We ran GGA-PBEsol on W2C (P-31m, trigonal) (wavelength: 633, thickness: 10) and found that its colour coordinate b* is 1, its C* value in CIELAB colour space is 1, its integrated solar absorptance A_sol of an optically flat surface is 39 %, its light transmittance τ_v of a layer of thickness 10 nm under daylight illumination is 21 %, its width of the photon-energy interval showing hyperbolic behaviour is 0.00 eV and its reflectance difference between polarizations at 633 nm is 2 points.
When InHf3N2 (P63/mmc) (wavelength: 633, thickness: 10) is calculated with r²SCAN, the colour coordinate b* is 9, the C* value in CIELAB colour space is 9, the integrated solar absorptance A_sol of an optically flat surface is 42 %, the light transmittance τ_v of a layer of thickness 10 nm under daylight illumination is 21 %, the width of the photon-energy interval showing hyperbolic behaviour is 0.00 eV and the reflectance difference between polarizations at 633 nm is 3 points.